{"compound": "AlZnPS", "space_group": "R3m, #160", "system": "(11-20) face", "method": "r2SCAN+rVV10", "surface energy [J/m^2]": 0.9}
{"compound": "SrCu2SnSe4 (copper strontium tin selenide)", "space_group": "Ama2, #40", "system": "(100) face", "method": "r²SCAN", "surface energy [J/m^2]": 0.5}
{"compound": "Ti3Si", "space_group": "P4_2/n, #86", "system": "(110) face, terminated by 2 Ti, with Si beneath", "method": "r²SCAN", "surface energy [J/m^2]": 1.9}
{"compound": "Zn2Pb3S5", "space_group": "C2/m, #12", "system": "(010) face, 8.2 Å film", "method": "r²SCAN", "surface energy [J/m^2]": 0.2}